Calculated properties

SrCu2GeS4 in C2 was studied in r²SCAN, where its n-type DOS effective mass equals 0.50 mₑ, its conduction-band effective DOS at room temperature equals 9e+18 cm^-3, its E_CB2 − E_CB1 equals 1.74 eV, its hole mass equals 1.0 mₑ, its valence band DOS mass equals 1.1 mₑ and its VB effective density of states at room temperature equals 2.8e+19 cm^-3.

AgSn2Te4 in R-3m was studied in r²SCAN+rVV10, where its D(EF) equals 0.31 per eV per atom.

Within r²SCAN+rVV10, Cu5InTe4 in P1 is found to have a signed distance to the hull of all other phases (positive above) of 30 meV per atom and an electronic DOS g(EF) of 0.09 per eV per atom.

Within r²SCAN+rVV10, Tl3Br2Cl in Immm is found to have an E_hull of 38 meV per atom, a cohesive energy per atom of 2.89 eV/atom, a ρ of 6.45 g/cm³ and a formation energy E_f calculated with spin–orbit coupling (SOC) of -0.918 eV/atom.

Within r²SCAN, La2Ir4SbAs3 in P-4m2 is found to have a R(450 nm) of 42 %, a R(550 nm) of 45 %, a R(633 nm) of 49 % and a R(650 nm) of 49 %.

Within r²SCAN+rVV10, monoclinic As2Se3 is found to have an electron effective mass along [010] of 0.54 mₑ, an electron effective mass along a direction 4° from the reciprocal axis c* of 0.90 mₑ and an effective mass of electrons at an angle of 4° to the crystallographic a axis of 1.7 mₑ. Experiment gives As2Se3 (phase not stated) an electron mass of 0.36 m_e.

Within r²SCAN with HSE06 band edges, Ti vacancy in SrMg3TiN4 in I41/a is found to have a PL band width W(300 K) for hole capture by the -2 state of 0.46 eV.

CaY2SnO6 in R3 was studied in r²SCAN, where its ordinary refractive index equals 1.955 and its refractive index nc (E ∥ c) equals 1.904.

Within r²SCAN+D3(BJ), zinc-blende SnGe (under 1 GPa) is found to have an average DOS within approximately ±0.2 eV of the Fermi level of 0.011 states/eV per atom.

A vacancy of Ca next to a vacancy of Ca in CaF2 in Fm-3m was studied in r²SCAN (remark: the host may rearrange around v_Ca–v_Ca(-1); the host may rearrange around v_Ca–v_Ca(-2)), where its (−/2−) level relative to the valence band maximum equals 0.85 eV.

Interstitial Y in monoclinic Y2O3 was studied in HSE06, where its (3+/2+) level relative to the valence band maximum equals 4.59 eV, its (3+/2+) level's depth below the conduction band minimum equals 1.02 eV, its (2+/+) level relative to the valence band maximum equals 5.01 eV, its (2+/+) level's depth below the conduction band minimum equals 0.59 eV, its (+/−) level relative to the valence band maximum equals 5.36 eV and its (+/−) level's depth below the conduction band minimum equals 0.25 eV.

Li2TlBiO4 in I-42m was studied in GAM (remark: doubtful: it relaxed to a cell whose proportions differ from the given one's by over 8%), where its static dielectric constant κ equals 16.1.

Tl3NpI2Br6 in C2/m was studied in r²SCAN+U, where its Tl 6s electron count per atom (filled states) equals 1.9, its occupied Tl 6s band center relative to the valence band maximum equals -4.28 eV, its Tl 6p electron count per atom (filled states) equals 0.9, its Np 6d electron count per atom (filled states) equals 2.2, its Np 5f electron count per atom (filled states) equals 3.8 and its occupied Np 5f band center relative to the valence band maximum equals -1.99 eV.

A (101) slab of Nb2Ir2InSb in I-42d (terminated by NbSb over Ir, from the bulk band edges) was studied in HSE06, where its surface ionization potential equals 4.46 eV.

Within r²SCAN+rVV10, melt-quenched amorphous silicon-arsenic-tellurium-selenium (23 at.% Si, 11 at.% As, 8 at.% Te and 58 at.% Se) (remark: a learned potential made the glass) is found to have a ⟨Z*⟩ of As of 1.33 e, a ⟨Z*⟩ of Se of -1.13 e, a ⟨Z*⟩ of Si of 2.25 e and a ⟨Z*⟩ of Te of -0.13 e.

Ba5SrS6 in C2/m was studied in r²SCAN+rVV10, where its C46 equals 12.2 GPa.

Rb2AuBr7 in I4/mmm was studied in r²SCAN+rVV10, where its ab-plane hole mass equals 1.6 mₑ and its c-axis hole effective mass equals 0.22 mₑ.

Within r²SCAN, LiV2N3 in Cmcm is found to have a cell volume per atom of 10.1 A^3/atom.

thiospinel NiCo2S4 was studied in r²SCAN, where its C11 equals 214 GPa, its C12 equals 94.6 GPa and its C44 equals 58.9 GPa.

Within r²SCAN, NiAs-type TiSb is found to have an unscreened intraband plasma energy of 2.24 eV, a minimum unscreened plasma energy over polarizations of 1.67 eV, a lowest plasmon energy ħω_pl of 18.12 eV, a solar absorptance at zero transmittance of 52 %, a visible transmittance T_vis at a film thickness of 10 nm of 25 % and a spectral extent of optical hyperbolicity of 0.00 eV.

SrIn5 in P6/mmm was studied in r²SCAN, where its smallest indium–indium separation d_min equals 3.00 Å and its Sr–In nearest-neighbor distance equals 3.56 Å.

Within r²SCAN+rVV10 with HSE06 band edges, the fcc Au(110)/rhombohedral KNdTe2(10-14) interface (remark: this method failed a lab check: a barrier's change between two metals on one substrate; 4f levels left out) is found to have an Ec − EF at the interface of 0.542 eV and an EF − Ev at the interface of 1.05 eV.

BiInGa2S6 in C2/c was studied in r²SCAN, where its E_f equals -0.66 eV/atom.

WMoSi2C4 in P3m1 was studied in HSE06, where its lowest Γ-point phonon frequency excluding acoustic modes (imaginary reported as negative) equals 86.13 cm⁻¹.

Within r²SCAN+U+rVV10, Cs3NaMn2I9 in P-3m1 is found to have a magnetisation μ0M of 0.18 T and a spin polarization at the Fermi level of 62 %.

Na3Yb2(BO3)3 in Amm2 was studied in r²SCAN shifted to the HSE06 gap, where its refractive index at 589 nm for light polarized along a equals 1.72, its n (E ∥ b, λ = 589 nm) equals 1.71 and its nc(589 nm) equals 1.69.

the cubic VN(100)/InSe(0001) (P-6m2) interface was studied in r²SCAN+rVV10 with HSE06 band edges (remark: this method failed a lab check: a barrier's change between two metals on one substrate), where its Ec − EF at the interface equals -0.36 eV and its EF − Ev at the interface equals 1.46 eV.

A (110) slab of Ti5Se4 in I4/m was studied in r²SCAN, where its adsorption energy of intact H2 (r²SCAN) equals -0.21 eV.

Within r²SCAN, Ca3Fe2O7 in Cmc21 (remark: the magnetic order is undecided) is found to have a max. atomic moment of 3.13 μB, a magnetisation μ0M of 0.00 T, an unsigned degree of spin polarisation at EF of 0.00 % and a ferromagnetic stabilization energy relative to the lowest competing magnetic order of -1 meV per magnetic atom.

Within r²SCAN+rVV10 with HSE06 band edges, the hexagonal Hf(10-11)/cubic AlAs(110) interface (remark: this method failed a lab check: a barrier's change between two metals on one substrate) is found to have an Ec − EF at the interface of 0.588 eV and an EF − Ev at the interface of 1.39 eV.

Within r²SCAN+SOC, CuFeCr2O7 in P1 is found to have a spin contribution to the magnetization of 0.27 T.

Within r²SCAN+rVV10 with HSE06 band edges, interstitial Te in LaBi3Te6 in P21/m (in the growth environment that most promotes this defect) is found to have a defect formation energy of the +2 charge state for EF at the valence band edge of 0.82 eV, a defect formation energy of the +1 charge state for EF at the valence band edge of 1.40 eV, a defect formation energy of the 0 charge state for EF at the valence band edge of 1.48 eV and a defect formation energy of the -1 charge state for EF at the valence band edge of 2.67 eV.